Mo6Ga31 (space group P-1) by DFT-r2SCAN → average Bader volume of Mo 16.3 Å3, average Bader volume of Ga 17.5 Å3
C10H10N12O2Zn (space group P21/c) by r²SCAN+rVV10 → average Bader volume of Zn 9.2 Å3, average Bader volume of C 8.8 Å3, average Bader volume of O 17.8 Å3, average Bader volume of N 13.6 Å3, average Bader volume of H 4.3 Å3
filled skutterudite BaRu4P12 by DFT-r2SCAN → average Bader volume of Ba 20.6 Å3, average Bader volume of Ru 15.3 Å3, average Bader volume of P 15.6 Å3
ZrCuZn (space group P63/mmc) by DFT-r2SCAN → average Bader volume of Zr 15.0 Å3, average Bader volume of Cu 16.3 Å3, average Bader volume of Zn 16.1 Å3
Nb6NiAl2 (space group P-62m) by DFT-r2SCAN → average Bader volume of Nb 17.5 Å3, average Bader volume of Ni 16.0 Å3, average Bader volume of Al 15.7 Å3
BaMg5Si2 (space group Immm) by DFT-r2SCAN → average Bader volume of Ba 29.9 Å3, average Bader volume of Mg 11.4 Å3, average Bader volume of Si 48.7 Å3
K2SrGeCl6 (space group R3) by r²SCAN+rVV10 → average Bader volume of K 22.3 Å3, average Bader volume of Sr 18.6 Å3, average Bader volume of Ge 16.4 Å3, average Bader volume of Cl 35.8 Å3
PtAuSn6 (space group C2/m) by DFT-r2SCAN → average Bader volume of Pt 26.0 Å3, average Bader volume of Au 26.9 Å3, average Bader volume of Sn 27.0 Å3
Y2Ni8P (space group Amm2) by DFT-r2SCAN → average Bader volume of Y 14.0 Å3, average Bader volume of Ni 13.2 Å3, average Bader volume of P 15.7 Å3
Fr2KYAt6 (space group Fm-3m) by r²SCAN+rVV10 → average Bader volume of Fr 53.2 Å3, average Bader volume of K 20.2 Å3, average Bader volume of Y 16.2 Å3, average Bader volume of At 63.1 Å3
AgSbBr4 (space group C2/c) by r²SCAN+rVV10 → average Bader volume of Ag 20.1 Å3, average Bader volume of Sb 21.1 Å3, average Bader volume of Br 34.8 Å3
CsUCl4 (space group C2/c) by r²SCAN+U → average Bader volume of Cs 38.7 Å3, average Bader volume of U 20.1 Å3, average Bader volume of Cl 32.3 Å3
TiCuZn11 (space group C2/m) by DFT-r2SCAN → average Bader volume of Ti 13.2 Å3, average Bader volume of Cu 13.1 Å3, average Bader volume of Zn 14.3 Å3
Y3IrC4 (space group Immm) by DFT-r2SCAN → average Bader volume of Y 13.8 Å3, average Bader volume of Ir 18.9 Å3, average Bader volume of C 12.8 Å3
Li2Sr3Mg2Bi4 (space group P-3m1) by r²SCAN+rVV10 → average Bader volume of Li 4.2 Å3, average Bader volume of Sr 21.7 Å3, average Bader volume of Mg 8.5 Å3, average Bader volume of Bi 60.7 Å3
NaTl2Ni2F7 (space group I4/mmm) by r²SCAN+U → average Bader volume of Na 9.7 Å3, average Bader volume of Tl 27.2 Å3, average Bader volume of Ni 8.3 Å3, average Bader volume of F 13.5 Å3